{"compound": "CaVSi₂O₆", "space_group": "No. 15", "method": "r²SCAN + spin-orbit coupling", "MCA energy [meV per magnetic atom]": 0.013}
{"compound": "YFeGa", "space_group": "No. 12", "method": "r²SCAN + spin-orbit coupling", "MCA energy [meV per magnetic atom]": 0.15, "hardness parameter κ": 2.02, "theoretical maximum energy product [kJ/m³]": 26, "spin magnetization [T]": 0.36}